Computed values

Formula & Symmetry & Functional & Result \\
\hline
tetragonal Ni4Si6Sr & No. 121 & DFT-r2SCAN & plasma frequency 3.99 eV; rms Fermi velocity 5.21 ×10⁵ m/s; resistivity times mean free path 17.1 ×10⁻¹⁶ Ω m²; lowest plasma frequency 3.01 eV; highest plasma frequency 4.40 eV; resistivity times mean free path along best axis 14.6 ×10⁻¹⁶ Ω m² \\
rhombohedral Al7Au3Y & No. 167 & DFT-r2SCAN & states at Fermi level with spin-orbit coupling 0.17 per eV per atom \\
monoclinic Ca2PtZn & No. 11 & DFT-r2SCAN & bulk modulus 49 GPa \\
monoclinic Cl5P & No. 12 & r2SCAN+rVV10 & gap slope with pressure 107 meV/GPa; calculated gap slope with log volume -1.58 eV; calculated least direct gap slope with log volume -1.38 eV; hydrostatic bulk modulus 14.8 GPa \\